LiCaAgC4 (Cm, no. 8) | r²SCAN | magnetic moment 0.00 μB per formula unit
CrMnV2O8 (C2/m, no. 12) | r²SCAN (remark: another spin order may be lower) | magnetic moment 7.00 μB per formula unit
CdFeF4 (I4_1/amd, no. 141) | r²SCAN+U | magnetic moment 0.00 μB per formula unit
Ca2HfSnO6 (P2_1/m, no. 11) | GGA-PBE | magnetic moment 0.00 μB per formula unit
YTi2BiO6 (I4mm, no. 107) | WC (remark: another spin order may be lower) | magnetic moment 1.68 μB per formula unit
GeCr2SiTe6 (R3) | DFT-LDA (remark: another spin order may be lower) | magnetic moment 6.0 μB per formula unit
Pr2SiO4(CN2) (P-1, no. 2) | r²SCANh (remark: 4f moments left out) | magnetic moment 0.00 μB per formula unit
Ga2GeO5 (Pnma, no. 62) | r²SCAN | magnetic moment 0.00 μB per formula unit
Ta2Ti3N5 (P-6m2, no. 187) | r²SCAN+D3(BJ)-ATM (remark: another spin order may be lower) | magnetic moment 2.80 μB per formula unit
CuHg2GaS4 (I-42m, no. 121) | r²SCAN | magnetic moment 0.00 μB per formula unit
Ag2ZnSiO4 (Pc, no. 7) | GGA-PBE | magnetic moment 0.00 μB per formula unit
KMnCu2F7 (C2/m, no. 12) | PBE+U (remark: another spin order may be lower) | magnetic moment 6.21 μB per formula unit
BeGeSb2 (I-42d, no. 122) | r²SCAN+rVV10 | magnetic moment 0.00 μB per formula unit
Mn3Co3AsSbP (P-6, no. 174) | r²SCAN (remark: another spin order may be lower) | magnetic moment 12.27 μB per formula unit
CrBO3 (R-3c, no. 167) | GGA-PBE (remark: other calculations of this phase find no net moment) | magnetic moment 3.0 μB per formula unit
GdNiIn5 (P4/mmm, no. 123) | r²SCAN | magnetic moment 0.00 μB per formula unit
RaHfSe3 (Pnma, no. 62) | r²SCAN+rVV10 | magnetic moment 0.00 μB per formula unit
NiPt2O6 (P-31m, no. 162) | r²SCAN+U | magnetic moment 4.00 μB per formula unit
MgZn2-type ScFe2 | GGA-PBEsol | magnetic moment 2.34 μB per formula unit
Ti3Rh (Fm-3m, no. 225) | vdW-DF-cx (remark: not the ground state) | magnetic moment 0.57 μB per formula unit
orthorhombic CsPbBr3 | r²SCAN | magnetic moment 0.00 μB per formula unit
La2Ni2O5 (C2/c, no. 15) | r²SCAN+U | magnetic moment 0.00 μB per formula unit
La4Co3NiO10 (P-1, no. 2) | HISS (remark: another spin order may be lower) | magnetic moment 7.00 μB per formula unit
Cd2SnSe4 (Imma, no. 74) | r²SCAN+rVV10 | magnetic moment 0.00 μB per formula unit